1. ordered Sn₀.₅Ge₀.₅S₀.₅Se₀.₅ [R3m], +1.5% isotropic strain within the (0001) plane: DFT (PBEsol) single-crystal elastic constant C11 95.62 GPa, single-crystal elastic constant C12 29.35 GPa, single-crystal elastic constant C13 32.99 GPa, single-crystal elastic constant C33 58.26 GPa, single-crystal elastic constant C44 -111.9 GPa, ΔE vs. the undeformed cell 2.702 meV atom⁻¹
2. CaNi₃Ga₂ [P6/mmm]: r2SCAN meta-GGA ρ(300 K) for 8 nm × 8 nm wire from r2SCAN 8.3 uOhm cm
3. Ca₃SnN [Pnma]: r2SCAN+rVV10 current spin polarization (I_maj − I_min)/(I_maj + I_min) 0.0 %, RMS Fermi velocity v_F,rms 9.85 10⁵ m/s, lowest intraband plasma frequency over all polarization directions 0.30 eV, ρ_0λ 61.3 10⁻¹⁶ Ω m², product of bulk resistivity and mean free path along the most favourable axis 20.9 10⁻¹⁶ Ω m², largest intraband plasma frequency 5.24 eV
4. C15 Laves phase CeIr₂: r2SCAN meta-GGA density 15.98 g/cm^3, formation energy with respect to competing phases -96 meV atom⁻¹, atomisation energy per atom 6.90 eV per atom